According to DFT (r2SCAN), Au5InSi (P4/mmm) has a N(E_F) of 0.29 per eV per atom.

At the DFT (r2SCAN) level, TiMo3N4 (No. 38) shows a density of 8.21 g/cc, a cohesive energy E_c of 5.94 eV per atom and a density of states at the Fermi energy of 0.393 per eV per atom.

According to r²SCAN+D3(BJ), HfS2 (No. 227) has a lowest zone-center optical phonon frequency (negative if imaginary) of 52.14 cm-1, a direction-averaged lattice contribution to the thermal conductivity at room temperature of 5.507 W/(m·K) and an average lattice thermal conductivity of the isotopically pure crystal at room temperature of 5.529 W/(m·K).

At the a dielectric-dependent hybrid + spin-orbit coupling level, PbHfO3/LaInO3 on LaInO3(001) shows a valence-band edge of PbHfO3 above that of LaInO3 of 0.651 eV, a theoretical bandgap of PbHfO3 of 3.333 eV and a theoretical bandgap of LaInO3 of 4.780 eV.

At the DFT (r2SCAN) level, ZnSb2O(PO4)2 (No. 19) shows an E_f of -1.94 eV per atom.

According to DFT (r2SCAN), RaLa2CoS5 (No. 140) has an E above hull of 0.0 meV atom⁻¹, a cohesive energy E_c of 5.27 eV per atom, a density of 5.44 g/cc and an energy of formation including the spin-orbit interaction of -2.065 eV per atom.

According to r²SCAN+rVV10 and r²SCAN, KCu2NbSe4 (Ama2) has a frequency of the strongest IR mode of 329 cm-1, an integrated intensity of the strongest infrared absorption band of 148 km/mol, a total infrared absorption intensity of 564 km/mol and a highest infrared-active longitudinal optical mode frequency of 339 cm-1.

According to r²SCAN with HSE06 band edges, Nb3Pb on amorphous Al2O3 (remark: a learned potential made the glass; doubtful) has a hole injection barrier of 4.217 eV.

According to DFT (r2SCAN), Ca5AgZn2 (No. 140) has a V_zz(Ag) of -3.99 ×10²¹ V/m², an asymmetry parameter of the electric field gradient at Ag of 0.00, a V_zz(Zn) of 1.88 ×10²¹ V/m², an asymmetry parameter of the electric field gradient at Zn of 0.17, an unsigned quadrupole coupling constant (QCC) of Zn of 5.54 MHz and a max. NQR freq. (Zn) of 1.65 MHz.

According to DFT (r2SCAN), RbKCu2F8 (No. 82) has a V_zz(Rb) of -1.60 ×10²¹ V/m², an asymmetry parameter of the electric field gradient at Rb of 0.00, an unsigned quadrupole coupling constant (QCC) of Rb of 5.18 MHz, a max. NQR freq. (Rb) of 2.59 MHz, a V_zz(K) of -0.42 ×10²¹ V/m² and an asymmetry parameter of the electric field gradient at K of 0.00.

According to DD-RSH-CAM, a substitutional phosphorus impurity at the aluminum site in w-AlN (remark: further charges may be stable) has a (2+/0) defect level above the top of the valence band of 4.73 eV, a (2+/0) defect level below the bottom of the conduction band of 1.74 eV, a (0/2-) defect level above the top of the valence band of 5.40 eV, a (0/2-) defect level below the bottom of the conduction band of 1.07 eV, a (2-/4-) defect level above the top of the valence band of 6.20 eV and a (2-/4-) defect level below the bottom of the conduction band of 0.27 eV.

According to r²SCAN with HSE06 band edges, a substitutional lithium impurity at the strontium site in Sr2O(CN2) (No. 166) (in the growth regime where the defect forms most readily) (remark: further charges may be stable) has a ΔE_f(q = +1) with the Fermi energy at the VBM of 3.42 eV, a ΔE_f(q = 0) with the Fermi energy at the VBM of 2.59 eV and a ΔE_f(q = -1) with the Fermi energy at the VBM of 3.52 eV.